Calculated properties

CuGaMnO4 (P4122) | r2SCAN+U | formation energy from the elements: -1.70 eV/atom
S3Sb4Se3 (P21/m), mobile electrons | r2SCAN+SOC (remark: The undoped crystal's own electrons and holes change the coefficient by 10 μV/K or more up to 10¹⁸ per cm³ at 900 K, and the second set's often at heavier doping and lower temperature too. Those values hang on the gap, and on giving electrons and holes the same relaxation time. r2SCAN usually makes a gap too narrow. HSE06 gives these bands a gap of 1.47 eV) | peak thermoelectric power factor per relaxation time at 300 K: 7.3 ×10¹⁰ W/(m K² s) | peak thermoelectric power factor per relaxation time at 600 K: 14 ×10¹⁰ W/(m K² s) | peak thermoelectric power factor per relaxation time at 900 K: 22 ×10¹⁰ W/(m K² s)